First-principles data

Ni$_{2}$AgZn$_{3}$ (P4/mmm, no. 123) by r2SCAN meta-GGA => permittivity at 633 nm (ε1) -9.2, permittivity at 633 nm (ε2) 11
LiRaYS$_{3}$ (Cmcm, no. 63) by r2SCAN meta-GGA => computed band gap 2.35 eV
Cu2MgSiTe4 (I-42m), substitutional P on the Si site by r2SCAN+rVV10 with HSE06 band edges => transition level above valence band (+1/0) 0.66 eV, transition level below conduction band (+1/0) 0.90 eV, transition level above valence band (0/-1) 1.11 eV, transition level below conduction band (0/-1) 0.45 eV
SrGa$_{4}$S$_{7}$ (Pmn2$_{1}$, no. 31) by r2SCAN meta-GGA => nearest neighbours (Ga–S) 2.24 Å, nearest neighbours (Sr–S) 3.11 Å